Simulation summary

r2SCAN+SOC predicts that holes in BiGa2S4 (bismuth gallium sulfide) [P4/nnc] has a Seebeck coefficient at 900 K (doping 1e+18 per cm³) of 785 μV/K, a Seebeck coefficient at 900 K (doping 1e+19 per cm³) of 587 μV/K, a Seebeck coefficient at 900 K (doping 1e+20 per cm³) of 389 μV/K and a Seebeck coefficient at 900 K (doping 1e+21 per cm³) of 191 μV/K.
HSE06 gives a (110)-oriented surface of HgZnSe2 (mercury zinc selenide) [Pna21] (top layer HgSe, then HgSe, from the bulk band edges) a surface ionization energy of 5.9 eV.
HSE06+SOC gives CB electrons in Ga2SbP [I-42d] a Seebeck coefficient at 600 K (doping 1e+18 per cm³) of -602 μV/K, a Seebeck coefficient at 600 K (doping 1e+19 per cm³) of -405 μV/K, a Seebeck coefficient at 600 K (doping 1e+20 per cm³) of -220 μV/K and a Seebeck coefficient at 600 K (doping 1e+21 per cm³) of -88 μV/K.
r2SCAN+U shifted to the HSE06 gap predicts that Cs2RbCrOF5 [Fmm2] has a theoretical onset above band gap of 0.18 eV, an onset of direct absorption at 10 per μm of 4.87 eV, a direct absorption at 589 nm of 0.00 per μm and an efficiency of an ideal solar cell 0.5 μm thick by direct absorption of 2.5 %.